Q: What does DFT-PBEsol give for WMoRuCo (space group Pmmm)?
A: The conventional cell volume (Z = 1) is 54.24 Å³.

Task: estimate the DFT-HSE06 result for RbICl (space group P-1).
Answer: conventional cell volume 257.7 Å³ and number of formula units Z 2

Task: estimate the DFT-r2SCAN result for Zr4CuAl (space group I422).
Answer: conventional cell volume 239.2 Å³ and number of atoms in the cell 12

Q: What does DFT-PBE give for Au4Pb2AsP2Sb (space group Cm)?
A: The conventional cell volume is 504.2 Å³, the number of formula units Z is 2 and the volume per atom is 25.21 Å³.

Task: estimate the DFT-r2SCAN result for La2PdPt3Zn4 (space group P-4m2).
Answer: conventional cell volume (10 atoms) 192.1 Å³

Task: estimate the HSEsol result for BaGe3 (space group I4/mmm).
Answer: conventional cell volume 748.0 Å³ and number of atoms in the cell 32

Task: estimate the DFT-r2SCAN result for Y3C2 (space group R-3m).
Answer: conventional cell volume (hexagonal axes, 15 atoms) 321.8 Å³ and volume per atom 21.45 Å³

Task: estimate the r2SCAN+rVV10 result for In2HSe3I (space group Cm).
Answer: conventional cell volume 799.7 Å³ and number of atoms in the cell 28